Computed values

crystal  space group  theory  remark  result
Al$_3$Ag  P4/mmm  GGA-PBE  -  cell volume V 66.88 Å³; number of atoms in the cell 4
RhErP  Pnma  r²SCAN  -  cell volume V (Z = 4) 199.6 Å³
Li$_4$OBr$_2$  I4/mmm  GGA-PBEsol  -  cell volume V (Z = 2) 205.2 Å³
monoclinic Bi$_2$O$_3$  -  GGA-PBEsol  -  cell volume V (20 atoms) 325.3 Å³
PbHSeBr  P6$_3$mc  r2SCANh  -  cell volume V (Z = 2) 226.8 Å³
Ga3BP4  P-4m2  GGA-PBEsol  -  cell volume V (8 atoms) 141.8 Å³
Sr$_2$OBr$_2$  Cmmm  SevenNet-0 (machine-learned potential)  -  cell volume V (10 atoms) 275.3 Å³; volume per atom 27.53 Å³
Nb2VC3  P-3m1  r²SCAN  -  cell volume V (6 atoms) 62.99 Å³
MgGeN$_2$  P3m1  GGA-PBEsol  -  cell volume V (Z = 1) 47.88 Å³; volume per atom 11.97 Å³
MgAu2Al  I4/mmm  GGA-PBEsol  doubtful: it relaxed to a cell whose proportions differ from the given one's by over 8%  cell volume V 132.5 Å³; number of formula units Z 2; volume per atom 16.56 Å³
PtPdNi$_4$  C2/m  r²SCAN  -  cell volume V 146.8 Å³; number of atoms in the cell 12
Sc$_3$As$_2$S  P$\bar{3}$m1  HSE12  -  cell volume V (Z = 1) 116.5 Å³; volume per atom 19.41 Å³
BiIn$_2$SbS$_6$  Pmn2$_1$  r²SCAN  -  cell volume V 492.1 Å³; number of atoms in the cell 20
body-centered tetragonal ZnO  -  PBE+D3  -  cell volume V (Z = 4) 101.8 Å³
Ni$_4$Pt$_5$  C2/m  MACE-MPA-0 (machine-learned potential)  -  cell volume V (Z = 2) 248.0 Å³
C$_6$H$_{11}$AuCl$_2$S$_3$  P2$_1$2$_1$2$_1$  optB88-vdW  -  cell volume V 1130 Å³; number of formula units Z 4
γ-InSe  R3m  r2SCAN+D3(BJ)  -  cell volume V (hexagonal axes, Z = 6) 354.9 Å³
WMn$_3$N$_4$  Pmn2$_1$  r²SCAN  -  cell volume V (16 atoms) 202.7 Å³
orthorhombic TiBaO$_3$  -  GGA-PBEsol  -  cell volume V 128.5 Å³; number of atoms in the cell 10
Sr$_2$GeO$_4$  Ama2  r2SCAN+D3(BJ)-ATM  -  cell volume V (Z = 4) 429.8 Å³
Ge$_2$SnSiO$_8$  Pm  GGA-PBEsol  -  cell volume V (12 atoms) 116.2 Å³; volume per atom 9.686 Å³
Fe2Co2Pd3  R3m  MACE-MPA-0 (machine-learned potential)  -  cell volume V (hexagonal axes) 282.6 Å³; number of atoms in the cell 21
Sc$_4$Ni$_3$Mg  Im$\bar{3}$m  GGA-PBEsol  -  cell volume V 265.0 Å³; number of atoms in the cell 16
ZnNiMg$_{14}$  P$\bar{6}$m2  r²SCAN  -  cell volume V 327.8 Å³; number of atoms in the cell 16
ReMo$_2$Si$_6$  Fmmm  r²SCAN  -  cell volume V 475.9 Å³; number of atoms in the cell 36
Na$_{16}$O$_7$  Fm$\bar{3}$m  r²SCAN  -  cell volume V 1398 Å³; number of formula units Z 4
W$_2$InNaO$_8$  P2/c  r²SCAN  -  cell volume V (Z = 2) 296.2 Å³
Sc$_8$As$_2$SeS$_5$  Immm  r²SCAN  -  cell volume V 604.1 Å³; number of formula units Z 2; volume per atom 18.88 Å³
Al4NP2As  Pmm2  mBEEF  -  cell volume V (8 atoms) 142.1 Å³
CsAg2AuTe2  P-1  r2SCAN+rVV10  -  cell volume V (12 atoms) 372.5 Å³; volume per atom 31.04 Å³
BiNaKS$_2$  Pc  r2SCAN+rVV10  -  cell volume V (20 atoms) 576.2 Å³
Sr$_4$AsSbBr$_2$  P2/m  HSE  -  cell volume V 283.7 Å³; number of formula units Z 1